First-principles data

compound & symmetry & method & volume of the unit cell (Z = 1) [Å³] \\
\hline
La3Rh2In3 & P-62m & PET-OMAD-S (machine-learned potential) & 196.5 \\